Calculated properties

formula & space group & system & functional & volume [Å³ per atom] \\
\hline
Br12Cs4KMn3 & Im-3m & - & r2SCAN+U+rVV10 & 33 \\
In2LiNaS2Se2 & P-3m1 & - & r2SCAN+rVV10 & 21 \\
tetragonal CoO6OsSr2 & - & - & r²SCAN & 12 \\
CaMgO6Pd2 & Amm2 & - & LDA & 10 \\
BeFeMn2 & Imm2 & - & r²SCAN & 12 \\
GePd2SiTi2 & Pmc21 & (4,4) superlattice & r²SCAN & 15 \\
MoS3 & P63 & - & HSE & 21 \\
W2N3 & P63/mmc & +1.2% uniaxial strain along [0001] & r2SCAN+D3(BJ) & 11 \\